DFT results

r2SCAN run on orthorhombic Y₄GaN₅ in Pca2₁ finished: cell volume V = 563.2 Å³, number of atoms in the cell = 40
r²SCAN+rVV10 run on In4AlN5 in Cmc21 finished: conventional cell volume (40 atoms) = 570.0 Å³
r²SCAN+D4 run on orthorhombic Sb₂TeSe₂ in Pnma finished: conventional cell volume (Z = 4) = 599.2 Å³
r2SCAN run on tetragonal Ti₃GaC in P4/mbm finished: unit cell volume = 142.3 Å³, number of formula units Z = 2
PBEsol run on tetragonal SnSiGe₂ in P4̄m2 finished: volume of the conventional unit cell = 98.86 Å³, number of formula units Z = 1, volume per atom = 24.71 Å³
r²SCAN+U run on monoclinic Ni₇FeTa₁₆O₄₈ in C2/m finished: volume of the unit cell = 1636 Å³, number of formula units Z = 2
r2SCAN run on trigonal CsLiSnBr₆ in P312 finished: cell volume (Z = 1) = 344.2 Å³
HSE06+D3(BJ) run on rhombohedral BiScSb₂S₆ in R3m finished: cell volume V (hexagonal axes, Z = 3) = 683.1 Å³
r²SCAN+rVV10 run on orthorhombic TeSO₅ in P2₁2₁2₁ finished: conventional cell volume (Z = 4) = 367.1 Å³, volume per atom = 13.11 Å³
rev-vdW-DF2 run on Li2TaBiO6 in R3 finished: volume of the unit cell (hexagonal axes) = 335.8 Å³, number of formula units Z = 3, volume per atom = 11.19 Å³
PBEsol run on TiGe2 in Immm finished: unit cell volume (Z = 2) = 94.05 Å³
BEEF-vdW run on monoclinic Ba₃HfZr₂As₆ in C2/m finished: unit cell volume (24 atoms) = 653.5 Å³
LDA run on CaTlO6I in P312 finished: unit cell volume (Z = 1) = 126.6 Å³
PBE run on orthorhombic RbClO₄ in Cmcm finished: cell volume V = 508.1 Å³, number of atoms in the cell = 24
r²SCAN+rVV10 run on monoclinic CdZn₂Sn₃N₆ in C2 finished: conventional cell volume (48 atoms) = 674.4 Å³
PBE+D3(BJ) run on monoclinic TiBr₄ in P2/c finished: unit cell volume (Z = 2) = 293.0 Å³
PET-OMat-S (machine-learned potential) run on tetragonal FeCo₂ in I4/mmm finished: unit cell volume (6 atoms) = 67.16 Å³
PET-OMat-S+D3(BJ) (machine-learned potential) run on NaMgLaMoO6 in F-43m finished: volume of the conventional unit cell = 477.7 Å³, number of atoms in the cell = 40, volume per atom = 11.94 Å³
optPBE-vdW run on cubic NbSb in P2₁3 finished: unit cell volume = 164.5 Å³, number of formula units Z = 4
GFN1-xTB (tight binding) run on orthorhombic SnGe₇ in Amm2 finished: volume of the unit cell (16 atoms) = 404.1 Å³
r²SCANh run on Sr2PdH4 in Pnma finished: volume of the conventional unit cell (28 atoms) = 403.8 Å³
MACE-MPA-0 (machine-learned potential) run on monoclinic TaNb₂VC₂ in Cm finished: cell volume V (12 atoms) = 159.4 Å³
LDA run on fluorite-type PbO₂ finished: unit cell volume (Z = 4) = 151.9 Å³, volume per atom = 12.66 Å³
r2SCAN run on orthorhombic VNiPt in Imm2 finished: unit cell volume = 76.92 Å³, number of atoms in the cell = 6